Calculations on Sr4NiTaO8 (P4/nmm) with r²SCAN+U yield a volumetric mass density of 6.15 g/cm³ and an energy above the convex hull of competing phases of 31 meV/atom. With r2SCAN, we obtain for a (100)-oriented surface of cubic Mg<sub>26</sub>ZnO<sub>27</sub> (Fm-3m) (alternate slab termination) a surface energy per unit area of 1.1 J/m^2.